Computed values

Formula & Symmetry & Method & Resistivity times mean free path, ρλ (mean over directions) [10⁻¹⁶ Ω m²] & Resistivity times mean free path, ρλ (in the basal plane) [10⁻¹⁶ Ω m²] & Resistivity times mean free path, ρλ (along c) [10⁻¹⁶ Ω m²] & Poisson's ratio (Hill average) & Longitudinal speed of sound in a polycrystal [km/s] & Transverse speed of sound in a polycrystal [km/s] \\
\hline
ScHfZnSn & P4mm & GGA-PBEsol & 12.33 & 10.66 & 17.96 & 0.335 & 3.985 & 1.987 \\